Zr2Te (space group Pnma, No. 62), 600 K
functional: r2SCAN
ω at 50% κph accumulation: 49 cm⁻¹
ω at 90% κph accumulation: 118 cm⁻¹

BaCaZnAs2 (space group Cmc21, No. 36), 300 K
functional: r²SCAN+rVV10
ω at 50% κph accumulation: 43 cm⁻¹
ω at 90% κph accumulation: 128 cm⁻¹

CuRhSiS4 (space group Imma, No. 74), 300 K
functional: r2SCAN
ω at 50% κph accumulation: 58 cm⁻¹
ω at 90% κph accumulation: 168 cm⁻¹

Pt2Al (space group Pnma, No. 62), 300 K
functional: r2SCAN
ω at 50% κph accumulation: 50 cm⁻¹
ω at 90% κph accumulation: 122 cm⁻¹

Sr2(O2)F2 (space group C2/m, No. 12), 300 K
functional: r2SCAN
ω at 50% κph accumulation: 68 cm⁻¹
ω at 90% κph accumulation: 155 cm⁻¹

ZnTa2O6 (space group Pbcn), at 300 K
functional: r2SCAN
ω at 50% κph accumulation: 55 cm⁻¹
ω at 90% κph accumulation: 231 cm⁻¹

TaRu3 (space group P-6m2, No. 187), 600 K
functional: r2SCAN
ω at 50% κph accumulation: 113 cm⁻¹
ω at 90% κph accumulation: 177 cm⁻¹

SrYScTe4 (space group P2/m, No. 10), 300 K
functional: r²SCAN+rVV10
ω at 50% κph accumulation: 45 cm⁻¹
ω at 90% κph accumulation: 107 cm⁻¹

SrVTeO6 (space group P-31c), at 600 K
functional: r2SCAN
ω at 50% κph accumulation: 62 cm⁻¹
ω at 90% κph accumulation: 206 cm⁻¹

Sr2Cu2TeO6Br2 (space group P21/c, No. 14), 600 K
functional: r2SCAN
ω at 50% κph accumulation: 45 cm⁻¹
ω at 90% κph accumulation: 270 cm⁻¹

Bi3(TeO6)(BO3) (space group P63), at 300 K
functional: r2SCAN
ω at 50% κph accumulation: 34 cm⁻¹
ω at 90% κph accumulation: 100 cm⁻¹

K2PtS2 (space group Immm), at 600 K
functional: r2SCAN
ω at 50% κph accumulation: 58 cm⁻¹
ω at 90% κph accumulation: 130 cm⁻¹

Ba2Y3Si2O8F5 (space group Pba2), at 300 K
functional: r2SCAN
ω at 50% κph accumulation: 43 cm⁻¹
ω at 90% κph accumulation: 253 cm⁻¹

orthorhombic dicalcium silicide, 600 K
functional: r2SCAN
ω at 50% κph accumulation: 64 cm⁻¹
ω at 90% κph accumulation: 192 cm⁻¹

Sc3ZrO6 (space group P21/m, No. 11), 300 K
functional: r2SCAN
ω at 50% κph accumulation: 103 cm⁻¹
ω at 90% κph accumulation: 260 cm⁻¹

lanthanum niobate (space group P2/c, No. 13), 600 K
functional: r2SCAN
ω at 50% κph accumulation: 73 cm⁻¹
ω at 90% κph accumulation: 435 cm⁻¹

Ca2CuRuO6 (space group P21/c, No. 14), 600 K
functional: r2SCAN
ω at 50% κph accumulation: 81 cm⁻¹
ω at 90% κph accumulation: 214 cm⁻¹

TmCuS2 (space group Pnma, No. 62), 300 K
functional: r2SCAN
ω at 50% κph accumulation: 37 cm⁻¹
ω at 90% κph accumulation: 99 cm⁻¹

B1 lutetium nitride, 600 K
functional: r2SCAN
ω at 50% κph accumulation: 118 cm⁻¹
ω at 90% κph accumulation: 366 cm⁻¹

Tl2CdGeTe4 (space group I-42m, No. 121), 300 K
functional: r²SCAN+rVV10
ω at 50% κph accumulation: 29 cm⁻¹
ω at 90% κph accumulation: 83 cm⁻¹

Co(SO4)2 (space group C2/m, No. 12), 300 K
functional: r²SCAN+U+rVV10
ω at 50% κph accumulation: 75 cm⁻¹
ω at 90% κph accumulation: 330 cm⁻¹

Ir3Ge7 (space group Im-3m, No. 229), 300 K
functional: r2SCAN
ω at 50% κph accumulation: 54 cm⁻¹
ω at 90% κph accumulation: 119 cm⁻¹

Ga2O(PO4) (space group P-1), at 600 K
functional: r2SCAN
ω at 50% κph accumulation: 98 cm⁻¹
ω at 90% κph accumulation: 546 cm⁻¹

Rb2LiCoH6 (space group P-3m1, No. 164), 300 K
functional: r2SCAN
ω at 50% κph accumulation: 60 cm⁻¹
ω at 90% κph accumulation: 199 cm⁻¹

Ca2RuH6 (space group Fm-3m, No. 225), 300 K
functional: r2SCAN
ω at 50% κph accumulation: 107 cm⁻¹
ω at 90% κph accumulation: 181 cm⁻¹

Cu2NiGeO4 (space group P2/m, No. 10), 300 K
functional: r²SCAN+U
ω at 50% κph accumulation: 57 cm⁻¹
ω at 90% κph accumulation: 205 cm⁻¹

MgO (space group P63mc), at 300 K
functional: r2SCAN
ω at 50% κph accumulation: 182 cm⁻¹
ω at 90% κph accumulation: 353 cm⁻¹

In4GeS3 (space group I4/mmm), at 300 K
functional: r2SCAN
ω at 50% κph accumulation: 46 cm⁻¹
ω at 90% κph accumulation: 129 cm⁻¹

ordered MgTe0.5S0.5 (space group R3m, No. 160), 600 K
functional: r²SCAN+rVV10
ω at 50% κph accumulation: 53 cm⁻¹
ω at 90% κph accumulation: 135 cm⁻¹

Mn6SbO12 (space group R-3, No. 148), 600 K
functional: r²SCAN+U
ω at 50% κph accumulation: 63 cm⁻¹
ω at 90% κph accumulation: 214 cm⁻¹

tristrontium aluminate (space group I4/mmm, No. 139), 600 K
functional: r2SCAN
ω at 50% κph accumulation: 99 cm⁻¹
ω at 90% κph accumulation: 442 cm⁻¹

holmium pentaphosphide (space group P21/m, No. 11), 300 K
functional: r2SCAN
ω at 50% κph accumulation: 51 cm⁻¹
ω at 90% κph accumulation: 135 cm⁻¹